Na₂BaPa₂O₇ (space group I4/mmm, #139) was studied in r²SCAN, where its elastic tensor component C11 equals 216 GPa, its elastic tensor component C12 equals 72.9 GPa, its elastic tensor component C13 equals 56.7 GPa, its elastic tensor component C33 equals 85.5 GPa, its elastic tensor component C44 equals 42.8 GPa and its elastic tensor component C66 equals 45.3 GPa.

FePd₂ (space group I4/mmm, #139) was studied in GGA-PBEsol, where its a-axis resistivity at 300 K equals 2.2 μΩ·cm and its ρ (I ∥ c) at 300 K equals 2.6 μΩ·cm.

Within HSE, BeHg3TeS3 (space group R3m) (-1.6% uniaxial strain along [1-100]) is found to have an average strain perpendicular to the loading direction of 0.520 %.

Within r²SCAN, NiSiSb (space group P2₁/c, #14) is found to have a zz component of the Sb electric-field-gradient tensor in its principal axis system of 9.94 ×10²¹ V/m², an EFG asymmetry (Sb) of 0.38, a size of the Sb NMR quadrupolar coupling C_Q of 131 MHz and a highest zero-field quadrupole resonance frequency of the Sb nuclei of 38.1 MHz.

the (100) ordered BeSe₀.₅S₀.₅ surface (space group P4̄m2, #115) was studied in r²SCAN, where its surface energy equals 0.61 J/m^2.

A neutral interstitial hydrogen atom in KIBr₆ (space group P1̄, #2) (calculated in a cell of 24 atoms) was studied in PBE0, where its theoretical largest spacing between adjacent energy levels near the Fermi level equals 2.341 eV, its theoretical electronic gap between occupied and empty levels equals 2.341 eV, its cell spin magnetic moment equals 1 Bohr magnetons and its max. atomic spin moment m_s equals 0.390 Bohr magnetons.

Within r²SCAN, IrIn₅ (space group Pmma, #51) is found to have a theoretical band gap including spin-orbit coupling of 0.00 eV.

Within r²SCAN, Na₂Pd₂US₄ (space group C2/m, #12) is found to have a formation enthalpy of -1.17 eV atom⁻¹.

Within PBE0, a complex of a magnesium atom occupying a silicon lattice site and an interstitial copper atom in alpha-quartz SiO₂ (space group P3₂21, #154) (remark: the host may rearrange around Mg_Si–Cu_i(-3); Mg_Si–Cu_i(-3) may not be converged; Mg_Si–Cu_i can rearrange into a lower defect; the host may rearrange around Cu_i(-1)) is found to have an E_b (positive if bound) for Mg_Si²⁻ + Cuᵢ⁻ ⇌ (Mg_Si-Cuᵢ)³⁻ of -0.42 eV.

CuAuGa (space group Ama2, #40) was studied in r²SCAN, where its DOS at E_F with SOC equals 0.28 per eV per atom.

Within r2SCAN+rVV10 with HSE06 band edges, interstitial Mo in WMoS4 (space group Cmm2) (in the growth that favours it most) is found to have an E_form (E_F at midgap) of 3.73 eV.

IrAgB (space group Fdd2, #43) was studied in r²SCAN, where its elastic tensor component C44 equals 50.1 GPa, its elastic tensor component C55 equals 119 GPa and its elastic tensor component C66 equals 84.7 GPa.

Sc4Ni3Ir (space group Pmmm) was studied in r²SCAN, where its DOS at E_F with SOC equals 0.59 per eV per atom and its cohesive energy E_c including the spin-orbit interaction equals 5.15 eV atom⁻¹.

elpasolite K₂NaYF₆ was studied in r²SCAN (remark: has imaginary modes), where its electronic part of the relative permittivity (ε_el) equals 1.97, its optical refractive index equals 1.40, its Δn equals 0.000, its below-bandgap Fresnel reflectance equals 0.028, its electronic polarizability α_e equals 9.67 Å³ per formula unit and its highest polar LO phonon frequency equals 518 cm⁻¹.

BaPdPu2S4 (space group Cmcm) was studied in r²SCAN, where its EFG asymmetry (Ba) equals 0.38.

Within r²SCAN, SrMg2Ni (space group Cmcm) is found to have a cell volume per atom of 24.2 Å^3/atom.

HgZnSSe (space group R3m) was studied in r²SCAN, where its cell volume per atom equals 24.2 Å^3/atom.

Rb₂GeW₃O₁₂ (space group C2, #5) was studied in r²SCAN, where its E_above_hull equals 0.0 meV per atom, its cohesive energy per atom equals 5.81 eV atom⁻¹, its D_calc equals 6.25 g/cc and its SOC-corrected formation energy equals -2.282 eV atom⁻¹.

A complex of a nitrogen atom occupying an oxygen lattice site and a silicon atom occupying an yttrium lattice site in cubic Y₂O₃ (space group Ia3̄, #206) was studied in HSE, where its net spin moment at charge +4 equals 0 Bohr magnetons, its net spin moment at charge +3 equals 1 Bohr magnetons, its net spin moment at charge +2 equals 0 Bohr magnetons, its net spin moment at charge +1 equals 1 Bohr magnetons, its net spin moment at charge 0 equals 0 Bohr magnetons and its net spin moment at charge -2 equals 0 Bohr magnetons.

LaPdAu₂Zn₂ (space group Cmmm, #65) was studied in r²SCAN, where its zz component of the La electric-field-gradient tensor in its principal axis system equals 16.1 ×10²¹ V/m², its EFG asymmetry (La) equals 0.14, its size of the La NMR quadrupolar coupling C_Q equals 80.0 MHz, its highest zero-field quadrupole resonance frequency of the La nuclei equals 17.1 MHz, its zz component of the Pd electric-field-gradient tensor in its principal axis system equals 9.40 ×10²¹ V/m² and its EFG asymmetry (Pd) equals 0.08.

A silicon atom occupying a tin lattice site in ZrNbSn (space group I4/mmm, #139) (1 out of 10) was studied in r²SCAN, where its D(E) averaged from about 0.4 eV below to about 0.4 eV above E_F equals 0.560 states/eV per atom.

Sc(0001) on LaScO3(001) (orthorhombic perovskite structure) was studied in r2SCAN+rVV10 (remark: this method failed a lab check: a work of adhesion's change between two substrates), where its ideal work of separation equals 2.13 J/m^2, its work of adhesion (capped at twice the metal surface energy) equals 2.13 J/m^2 and its contact angle equals 65 °.

C5P4 (space group R3c) was studied in LDA (remark: doubtful: it relaxed to a cell whose proportions differ from the given one's by over 8%), where its cell volume per atom equals 16.9 Å^3/atom.

In₂C₃N₆ (space group C2/m, #12) (+3% [100] uniaxial strain) was studied in evGW0@PBEsol, where its theoretical band gap equals 2.54 eV.